* Sr6HoSc(BO3)6 [R-3, #148]: DFT (r2SCAN) unit cell volume (hexagonal axes, Z = 3) 1201 Å³
* Ho2NiGa10 [I4/mmm]: DFT (PBE) cell volume (Z = 2) 487.2 Å³
* LaAl2P [P6222]: DFT (PBE) volume of the unit cell (Z = 3) 264.8 Å³
* SnGe2O6 [C222, #21]: rigid-ion Morse (force field) volume of the conventional unit cell (18 atoms) 345.7 Å³
* CeHf3Si4 [Pm, #6]: DFT (r2SCAN) unit cell volume (8 atoms) 146.9 Å³
* wurtzite InN [P63mc]: DFT (PBE) volume of the unit cell (Z = 2) 66.10 Å³
* ErZrTi2P2 [I4mm, #107]: hybrid DFT (HSE06) (remark: doubtful) unit cell volume 210.6 Å³, number of formula units Z 2
* ScMg2Zn [F-43m, #216]: DFT (r2SCAN) unit cell volume (Z = 4) 312.3 Å³, volume per atom 19.52 Å³
* Y4P3Sb [Cmmm]: DFT (r2SCAN) cell volume V (16 atoms) 393.6 Å³
* wulfenite (lead molybdate): DFT (r2SCAN) unit cell volume (Z = 4) 359.0 Å³
* Li8NbSe6 [R-3, #148]: DFT (r2SCAN) unit cell volume (hexagonal axes) 837.0 Å³, number of formula units Z 3, volume per atom 18.60 Å³
* CsGa3As2S2 [I-4m2, #119]: r²SCAN+rVV10 unit cell volume 389.4 Å³, number of atoms in the cell 16
* Sr2Ag3In2 [Cmcm]: DFT (r2SCAN) cell volume (Z = 4) 745.4 Å³, volume per atom 26.62 Å³
* C24H34Cl4N2O4Ti [P-1, #2]: r²SCAN+rVV10 unit cell volume (69 atoms) 667.9 Å³
* ZrTe2 (zirconium ditelluride) [Pa-3, #205]: r²SCAN+D3(BJ) unit cell volume 361.1 Å³, number of formula units Z 4, volume per atom 30.09 Å³
* Ga3AlN2P2 [P1, #1]: MACE-MPA-0 (machine-learned potential) unit cell volume 125.7 Å³, number of atoms in the cell 8
* CsRbPb2Cl6 [P4/mmm]: DFT (PBEsol) unit cell volume (10 atoms) 354.1 Å³
* LuIn2 [P6/mmm]: DFT (r2SCAN) volume of the conventional unit cell 72.21 Å³, number of atoms in the cell 3, volume per atom 24.07 Å³
* RbLu2AuO4 [P-3m1, #164]: hybrid DFT (HSE06) cell volume V (Z = 1) 128.6 Å³
* LaBiO3 [R-3m, #166]: r²SCAN+U cell volume V (hexagonal axes, 30 atoms) 548.7 Å³, volume per atom 18.29 Å³
* EuFe2As2 (europium iron arsenide) [I4/mmm, #139]: DFT (PBE) unit cell volume (Z = 2) 169.7 Å³
* Mg3PdAu2Ga3 [P-62m, #189]: DFT (r2SCAN) volume of the unit cell 154.2 Å³, number of formula units Z 1
* SrPH [R3m, #160]: HSE06+D3 unit cell volume (hexagonal axes, 9 atoms) 177.0 Å³
* Nd7Co6Al7 [P4/mbm, #127]: DFT (r2SCAN) unit cell volume (Z = 2) 800.8 Å³, volume per atom 20.02 Å³
* HgAl4 [P21/m, #11]: DFT (r2SCAN) cell volume (30 atoms) 539.7 Å³
* K2ReCl6 (potassium hexachlororhenate) [P4/mmm, #123]: hybrid DFT (HSE06) conventional cell volume 248.8 Å³, number of formula units Z 1, volume per atom 27.65 Å³
* Sr4V2O4(Se2O5)(SeO3)4 [Fdd2]: DFT (PBE) conventional cell volume (Z = 8) 4248 Å³
* SrCa2TeN4 [Pmn21, #31]: DFT (PBEsol) unit cell volume (Z = 2) 288.4 Å³, volume per atom 18.02 Å³
* SeS5 [P1, #1]: PBE+D3(BJ) unit cell volume (Z = 1) 143.5 Å³
* Au3BiS4 [I-42m]: MS1 unit cell volume 386.2 Å³, number of atoms in the cell 16
* PtZnSi [F-43m]: vdW-DF-cx conventional cell volume (Z = 4) 196.3 Å³
* CoTiO3 [R-3]: DFT (PBEsol) unit-cell volume (hexagonal axes, 30 atoms) 297.0 Å³